Calculated properties

When Nb3V2Si3 in No. 193 is calculated with DFT (r2SCAN), the ε_2^inter(0.5 eV) is 88, the ε_2^inter(0.75 eV) is 59, the ε_2^inter(1 eV) is 41, the ε_2^inter(1.25 eV) is 31, the ε_2^inter(1.5 eV) is 25 and the ε_2^inter(2 eV) is 23. We ran r2SCAN+rVV10 on the (110) face of BaBi3 in No. 221 (BaBi-terminated, with 2 Bi beneath and, on the other side, terminated by 2 Bi, with BaBi beneath) and found that its avg. surface energy γ_s is 0.57 J m⁻² and its average tensile surface stress (τ_11 + τ_22)/2 is 0.2 N/m.